According to HSE, O 1s core electrons in orthorhombic V<sub>3</sub>SrO<sub>7</sub> (Pnma) has a binding energy from the valence band top of 528.26 eV.
According to HSE, Si 2p3/2 core electrons in wurtzite-derived ZnSiN<sub>2</sub> has a binding energy from the valence band top of 98.69 eV.
At the HSE level, O 1s core electrons in monoclinic V<sub>2</sub>Ca<sub>3</sub>O<sub>8</sub> (C2/m) shows a binding energy from the valence band top of 526.37 eV.
At the HSE level, F 1s core electrons in zavaritskite (BiOF) (P4/nmm) shows a binding energy from the valence band top of 679.66 eV.
At the HSE level, Zr 3d5/2 core electrons in cubic perovskite ZrPbO<sub>3</sub> shows a binding energy from the valence band top of 177.48 eV.
According to HSE, Sr 3d5/2 core electrons in α'-Sr<sub>2</sub>SiO<sub>4</sub> has a binding energy from the valence band top of 129.72 eV.
At the HSE level, O 1s core electrons in cubic SnBi<sub>12</sub>O<sub>20</sub> (I23) shows a binding energy from the valence band top of 526.80 eV.
According to HSE, Al 2p3/2 core electrons in monoclinic Al<sub>4</sub>SrO<sub>7</sub> (C2/c) has a binding energy from the valence band top of 71.14 eV.
At the r²SCAN level, the Ge 3d core level of Cu2CdGeTe4 (I-42m) (reference: germanium, in space group 227) shows a binding energy from the valence band top of 30.12 eV, a binding energy shift of 0.76 eV, an initial state part of the shift of 0.94 eV and a screening part of the shift of -0.18 eV.
According to r²SCAN, the O 1s core level of thortveitite-type Sc2Ge2O7 (C2/m) (reference: IrO2, in space group 136) has a binding energy from the valence band top of 528.22 eV, a binding energy shift of -1.78 eV, an initial state part of the shift of -3.79 eV and a screening part of the shift of 2.01 eV.
According to HSE, Mo 3d5/2 core electrons in 2H-MoSe<sub>2</sub> has a binding energy from the valence band top of 227.34 eV.
According to HSE, O 1s core electrons in monoclinic NbAlO<sub>4</sub> (C2/m) has a binding energy from the valence band top of 526.62 eV.